{"compound": "Rh₂RuTi", "space_group": "P4/mmm, no. 123", "method": "r²SCAN", "(ρλ)_max (worst transport axis) [×10⁻¹⁶ Ω m²]": 6.10}
{"compound": "C12H12CdCl2N2O2", "space_group": "P-1", "system": "Cd vacancy", "method": "r²SCAN+rVV10 with HSE06 band edges", "remark": "further charges may be stable", "(+1/+2) defect level above the top of the valence band [eV]": 0.86, "(+1/+2) defect level below the bottom of the conduction band [eV]": 2.78, "(0/+1) defect level above the top of the valence band [eV]": 1.06, "(0/+1) defect level below the bottom of the conduction band [eV]": 2.59, "(-2/0) defect level above the top of the valence band [eV]": 2.22, "(-2/0) defect level below the bottom of the conduction band [eV]": 1.42}
{"compound": "RbNa2Ce3S6", "space_group": "C2/m", "method": "HSE03", "largest local spin magnetic moment μ_spin [μ_B]": 0.982, "enthalpy of mixing ΔH_mix from the R3̄m end members RbCeS₂ and NaCeS₂ [meV per atom]": 29.93}
{"compound": "Pd8Cu2Sb", "space_group": "C2/m", "system": "121Sb Mössbauer spectrum", "method": "r²SCAN", "Sb isomer shift δ (vs. InSb) [mm/s]": 1.84, "quadrupole coupling eQV_zz at the Sb site [mm/s]": 2.85, "principal component of the electric field gradient at the antimony site [×10²¹ V/m²]": -6.50, "ηQ(Sb)": 0.79}
{"compound": "Al₄FeLu₂Ge₂", "space_group": "I4/mmm, no. 139", "method": "r²SCAN", "volume per atom [Å3/atom]": 17.8}
{"compound": "In₂PdZr", "space_group": "Cmcm, no. 63", "method": "r²SCAN", "average QTAIM charge of Zr [e]": 1.42, "average QTAIM charge of Pd [e]": -1.18, "average QTAIM charge of In [e]": -0.12}
{"compound": "P4₂/mnm MnF₂(110)/P4̄m2 InGaSb₂(100) [zincblende (110)]", "method": "r²SCAN+rVV10", "work of separation [J/m²]": 0.43, "closest atomic contact across the interface [angstrom]": 2.00, "interface dipole barrier [eV]": 0.84}
{"compound": "palladium dioxide (PdO₂)", "space_group": "R3̄m, no. 166", "system": "at the lattice parameters of NiO₂", "method": "HSE06+BSE", "refractive index at 589 nm including excitonic effects": 3.244}